DFT results

crystal, space group, functional, result
monoclinic PdCl2 (palladium dichloride), "C2/m, monoclinic", DFT-r2SCAN, unit cell volume 148.4 Å³; number of formula units Z 2
cubic Cu2NiAl, "F-43m, cubic", PET-OMat-S (machine-learned potential), unit cell volume (Z = 4) 191.3 Å³; volume per atom 11.96 Å³
monoclinic CaSiO3 (monocalcium silicate), "C2/c, monoclinic", DFT-r2SCAN, unit cell volume 500.0 Å³; number of atoms in the cell 40; volume per atom 12.50 Å³
tetragonal Li3ReH8, "I-42m, tetragonal", DFT-r2SCAN, unit cell volume (24 atoms) 183.1 Å³
VSn2, Fddd, DFT-r2SCAN, unit cell volume (Z = 16) 965.8 Å³
wurtzite mercuric sulfide, -, rev-vdW-DF2, unit cell volume (Z = 2) 105.7 Å³
cristobalite-like boron orthophosphate, -, DFT-r2SCAN, unit cell volume 126.1 Å³; number of formula units Z 2
orthorhombic CrSeAt, "Pmmn, orthorhombic", r²SCAN+rVV10, unit cell volume (Z = 2) 172.0 Å³; volume per atom 28.67 Å³
rhombohedral AgSnSe2 (silver tin diselenide), "R-3m, rhombohedral", r²SCAN+rVV10, unit cell volume (hexagonal axes) 271.9 Å³; number of formula units Z 3; volume per atom 22.66 Å³
rhombohedral Co2PtCu2, "R-3m, rhombohedral", SevenNet-0 (machine-learned potential), unit cell volume (hexagonal axes) 187.1 Å³; number of atoms in the cell 15
monoclinic TlCa2V3O10, "P2_1/m, monoclinic", DFT-HSE06, unit cell volume (Z = 2) 507.5 Å³
PdVBr4, P2/m, DFT-r2SCAN, unit cell volume (Z = 1) 161.6 Å³
hexagonal Ni2Cu2InGa, "P-6m2, hexagonal", DFT-PBE, unit cell volume 81.44 Å³; number of formula units Z 1
Ag3Rh3Co6Al4, Cm, PET-OMat-S (machine-learned potential), unit cell volume (Z = 2) 432.3 Å³
orthorhombic PdPt2Tl3, "Cmmm, orthorhombic", r²SCAN+rVV10, unit cell volume (Z = 2) 256.7 Å³; volume per atom 21.39 Å³
KO2Cl, C2/c, DFT-r2SCAN, unit cell volume (16 atoms) 313.7 Å³
C14 TiCr2, P63/mmc, DFT-r2SCAN, unit cell volume (12 atoms) 159.1 Å³; volume per atom 13.26 Å³
triclinic Li4Co3MnO8, "P-1, triclinic", r²SCAN+U, unit cell volume (16 atoms) 131.8 Å³
Cd2ZnTe3, Imm2, PET-OMAD-S+D3(BJ) (machine-learned potential), unit cell volume (Z = 2) 370.0 Å³
trigonal MgPb2SSe2, "P-3m1, trigonal", DFT-r2SCAN, unit cell volume (6 atoms) 153.0 Å³
rhombohedral PdCo3GeSi3, "R3, rhombohedral", DFT-r2SCAN, unit cell volume (hexagonal axes) 282.2 Å³; number of formula units Z 3
rhombohedral YAuSe2, "R-3m, rhombohedral", WC, "unit cell volume (hexagonal axes, Z = 3) 355.2 Å³"
orthorhombic Eu2AlGe3, "Pnma, orthorhombic", PBE+U, unit cell volume 602.6 Å³; number of formula units Z 4
NiZrO3, Cmcm, r²SCAN+U, unit cell volume 203.0 Å³; number of atoms in the cell 20
tetragonal Ti2WSi2, "P4/mbm, tetragonal", DFT-r2SCAN, unit cell volume 146.6 Å³; number of formula units Z 2; volume per atom 14.66 Å³
YSc2InN4, P4mm, DFT-PBE, unit cell volume 102.5 Å³; number of atoms in the cell 8
InGa3As4, Cm, DFT-PBE, unit cell volume 405.1 Å³; number of formula units Z 2; volume per atom 25.32 Å³
hexagonal ZrPdZn, "P-62m, hexagonal", DFT-r2SCAN, unit cell volume (9 atoms) 155.1 Å³
tetragonal MgAl2GeN4, "I-42m, tetragonal", PET-OMAD-S (machine-learned potential), unit cell volume (Z = 2) 177.7 Å³; volume per atom 11.10 Å³
orthorhombic SrLa, "Cmmm, orthorhombic", PBEsol+U, unit cell volume 165.3 Å³; number of atoms in the cell 4
monoclinic NaCu4O(PO4)2Cl, "P2_1/c, monoclinic", DFT-r2SCAN, unit cell volume (68 atoms) 837.8 Å³
triclinic Nb3MoW2Ru3Ni3, "P-1, triclinic", DFT-HSE06, unit cell volume 169.6 Å³; number of formula units Z 1